{"compound": "wolframite-type GaTaO4", "space_group": "P2/c", "method": "MACE-MPA-0+D3(BJ) (machine-learned potential)", "unit cell volume (Z = 2) [Å³]": 129.6}
{"compound": "Ta2Ru", "space_group": "P-3m1", "method": "HSE06", "cell volume V (Z = 2) [Å³]": 97.45}
{"compound": "cubic MnCoNiZn", "space_group": "F-43m, No. 216", "method": "HISS", "remark": "doubtful", "volume of the unit cell (Z = 4) [Å³]": 208.4, "volume per atom [Å³]": 13.02}
{"compound": "rhombohedral NdScN2", "space_group": "R-3m, No. 166", "method": "PBE", "conventional cell volume (hexagonal axes, 12 atoms) [Å³]": 171.7}
{"compound": "orthorhombic Cu8SnS6", "space_group": "Pmn21, No. 31", "method": "r2SCAN", "cell volume [Å³]": 553.8, "number of formula units Z": 2}
{"compound": "cubic HfRu3C", "space_group": "Pm-3m, No. 221", "method": "r2SCAN", "unit cell volume (Z = 1) [Å³]": 66.90, "volume per atom [Å³]": 13.38}
{"compound": "orthorhombic CaF2", "space_group": "Fddd, No. 70", "method": "PBE", "cell volume V [Å³]": 339.6, "number of atoms in the cell": 24}
{"compound": "rokühnite (H4FeO2Cl2)", "method": "r2SCAN", "unit cell volume (Z = 2) [Å³]": 220.7}